DFT results

## cubic NNi6Y3 (Pm-3m)
r²SCAN results
unit cell volume: 160.2 Å³
number of atoms in the cell: 10

## rhombohedral AlInPSb (R3m)
PET-OMat-S (machine-learned potential) results
unit cell volume (hexagonal axes): 335.5 Å³
number of formula units Z: 3

## tetragonal Al2NiPd (P4/mmm)
r²SCAN results
unit cell volume (4 atoms): 51.92 Å³
volume per atom: 12.98 Å³

## tetragonal Co4GeMn2Si (P4/mmm)
r²SCAN results
unit cell volume: 89.50 Å³
number of formula units Z: 1
volume per atom: 11.19 Å³

## tetragonal Ca3Cu3Hf8SrTe6Y2 (I4/mmm)
r²SCAN results
unit cell volume: 2358 Å³
number of atoms in the cell: 92

## Al2O3 (R3m)
rigid-ion Morse (force field) results
unit cell volume (hexagonal axes, 15 atoms): 131.8 Å³

## Na3InF6 (P21/c)
GGA-PBE results
unit cell volume: 287.9 Å³
number of formula units Z: 2

## KAs (Cmcm)
r²SCAN results
unit cell volume (8 atoms): 254.3 Å³
volume per atom: 31.78 Å³

## hexagonal HgS2Ta (P6_3/mmc)
r2SCAN+rVV10 results
unit cell volume (Z = 2): 171.4 Å³

## ScMoV4 (F-43m)
HSE results
unit cell volume (24 atoms): 356.9 Å³

## tetragonal N2TeTh2 (I4/mmm)
r²SCAN results
unit cell volume (Z = 2): 222.2 Å³

## BaNiCrS3 (Cmcm)
r²SCAN results
unit cell volume: 478.8 Å³
number of atoms in the cell: 24